Simulation summary

DFT-LDA run on Ga₃Al₂P₄As (space group R3m) finished: volume of the conventional unit cell (hexagonal axes, 30 atoms) = 609.3 Å³, volume per atom = 20.31 Å³
DFT (PBEsol) run on GaInN₂ (space group Cmmm) finished: volume of the conventional unit cell = 353.6 Å³, number of formula units Z = 8
r2SCAN meta-GGA run on MgCrIr₄Ga₂ (space group P4/mmm) finished: volume of the conventional unit cell = 110.9 Å³, number of atoms in the cell = 8
r2SCAN+rVV10 run on C₆H₆NO₈PrS (space group P1̄) finished: volume of the conventional unit cell (46 atoms) = 477.5 Å³
r2SCAN meta-GGA run on Cs₄AgBr₃ (space group Cmmm) finished: volume of the conventional unit cell (Z = 2) = 804.8 Å³, volume per atom = 50.30 Å³
DFT (PBEsol) run on KPF6 (space group R-3) finished: volume of the conventional unit cell (hexagonal axes, 24 atoms) = 326.9 Å³
r2SCAN meta-GGA run on RhIrPt₂ (space group P4mm) finished: volume of the conventional unit cell (Z = 1) = 58.52 Å³
HSE06 hybrid DFT run on Cu₂SiTe₃ (space group Cc) finished: volume of the conventional unit cell = 631.2 Å³, number of atoms in the cell = 24, volume per atom = 26.30 Å³
PET-MAD-S 1.6 (machine-learned potential) run on SrZn₂ (space group Fd3̄m) finished: volume of the conventional unit cell (Z = 8) = 540.2 Å³
r2SCAN meta-GGA run on perovskite-type CeRh₃B finished: volume of the conventional unit cell = 74.50 Å³, number of formula units Z = 1
MACE-MPA-0 (machine-learned potential) run on Ti₄IrAg (space group P4/mmm) finished: volume of the conventional unit cell = 98.23 Å³, number of atoms in the cell = 6
DFT (PBEsol) run on Ge₅S₂SeTe₂ (space group C2/m) finished: volume of the conventional unit cell = 442.4 Å³, number of formula units Z = 2, volume per atom = 22.12 Å³
r2SCAN meta-GGA run on Sc₂ZrCo₂ (space group P4/mbm) finished: volume of the conventional unit cell = 179.6 Å³, number of atoms in the cell = 10
optB88-vdW run on Li₄SO (space group P4/mmm) finished: volume of the conventional unit cell (6 atoms) = 72.30 Å³
DFT (PBEsol) run on VWCS (space group R3m) finished: volume of the conventional unit cell (hexagonal axes) = 143.0 Å³, number of atoms in the cell = 12
HSE06+D3(BJ) run on InGa5Se6 (space group Cm) finished: volume of the conventional unit cell = 582.1 Å³, number of atoms in the cell = 24
r2SCAN meta-GGA run on MgYNi2Ga2 (space group P-3m1) finished: volume of the conventional unit cell = 99.47 Å³, number of formula units Z = 1
DFT (PBEsol) run on Cu₂O₃ (space group Fdd2) finished: volume of the conventional unit cell (Z = 8) = 389.1 Å³
SevenNet-l3i5 (machine-learned potential) run on WPt₂Ni (space group I4/mmm) finished: volume of the conventional unit cell = 116.5 Å³, number of formula units Z = 2
MACE-MPA-0 (machine-learned potential) run on Hf2PdAg3 (space group P4mm) finished: volume of the conventional unit cell = 110.1 Å³, number of formula units Z = 1, volume per atom = 18.35 Å³
AM05 run on NaBaZnBi (space group F-43m) finished: volume of the conventional unit cell = 506.4 Å³, number of formula units Z = 4
r2SCAN+rVV10 run on In₄Se₃ (space group Pnnm) finished: volume of the conventional unit cell = 775.6 Å³, number of formula units Z = 4, volume per atom = 27.70 Å³
PBE+D3 run on Ba5In4Te4S7 (space group Imm2) finished: volume of the conventional unit cell = 1246 Å³, number of atoms in the cell = 40
r2SCAN meta-GGA run on HfTi₃Se₈ (space group C2/m) finished: volume of the conventional unit cell = 545.1 Å³, number of atoms in the cell = 24
DFT-LDA run on AgS (space group F4̄3m) finished: volume of the conventional unit cell (Z = 4) = 168.3 Å³
PET-OMat-S (machine-learned potential) run on Co₈PN (space group P4̄2m) finished: volume of the conventional unit cell (Z = 1) = 117.0 Å³
r2SCAN meta-GGA run on LaLu(BO3)2 (space group R-3) finished: volume of the conventional unit cell (hexagonal axes) = 376.5 Å³, number of formula units Z = 3
r2SCAN meta-GGA run on Tl2Re3Se6 (space group C2/c) finished: volume of the conventional unit cell (Z = 8) = 2168 Å³, volume per atom = 24.64 Å³
r2SCAN meta-GGA run on Cd₄Ni₃Co₂Se₉ (space group C2) finished: volume of the conventional unit cell = 862.2 Å³, number of formula units Z = 2, volume per atom = 23.95 Å³
r2SCAN meta-GGA run on Ca₄BiTe₂Cl (space group I4/mmm) finished: volume of the conventional unit cell = 506.1 Å³, number of atoms in the cell = 16
DFT (PBEsol) run on MgCd₂S₃ (space group Immm) finished: volume of the conventional unit cell = 228.6 Å³, number of formula units Z = 2
r2SCAN+rVV10 run on Hg₂SiS₄ (space group I4̄2m) finished: volume of the conventional unit cell = 338.5 Å³, number of atoms in the cell = 14